Calculated properties

PBE run on ordered In0.5Al0.5P (space group Cm) finished: volume of the unit cell (16 atoms) = 374.9 Å³
PBEsol run on CN2Zr3 (space group Immm) finished: volume of the unit cell = 145.3 Å³, number of formula units Z = 2
PBEsol run on Mg4O16TeW3 (space group C2) finished: volume of the unit cell = 527.4 Å³, number of formula units Z = 2
PBE+U run on GdPt2Sn2 (space group P4/nmm) finished: volume of the unit cell = 225.0 Å³, number of formula units Z = 2
RPBE run on Ga3N4Y (space group Pm) finished: volume of the unit cell (8 atoms) = 110.0 Å³
r²SCAN+rVV10 run on CaNNiP (space group P4/nmm) finished: volume of the unit cell = 106.6 Å³, number of atoms in the cell = 8, volume per atom = 13.32 Å³
PBEsol run on zinc-blende CdTe (space group F-43m) finished: volume of the unit cell = 270.8 Å³, number of atoms in the cell = 8, volume per atom = 33.85 Å³
LAK run on NbPtTa (space group P4/nmm) finished: volume of the unit cell = 107.3 Å³, number of formula units Z = 2
r²SCAN+U+rVV10 run on Cl4I2MoRb2 (space group I4/mmm) finished: volume of the unit cell (18 atoms) = 583.0 Å³, volume per atom = 32.39 Å³
PET-MAD-S 1.6 (machine-learned potential) run on Ba3Sr4 (space group I4/mmm) finished: volume of the unit cell (Z = 2) = 821.2 Å³
r²SCAN+rVV10 run on BiF6NiRb (space group P3) (remark: doubtful: it relaxed to a cell whose proportions differ from the given one's by over 8%) finished: volume of the unit cell = 132.1 Å³, number of atoms in the cell = 9
r²SCAN+U run on F5Li2Mo (space group C2/m) finished: volume of the unit cell = 189.3 Å³, number of formula units Z = 2
HSE06 run on Hg2U (space group P6/mmm) finished: volume of the unit cell (3 atoms) = 69.29 Å³, volume per atom = 23.10 Å³
r2SCAN run on CoIr2Mn (space group P4/mmm) finished: volume of the unit cell = 210.6 Å³, number of formula units Z = 4
r²SCAN+rVV10 run on NbO5V (space group P4/n) finished: volume of the unit cell (Z = 2) = 178.6 Å³
LDA run on Ga2O4Sr (space group P21/c) finished: volume of the unit cell (Z = 8) = 767.2 Å³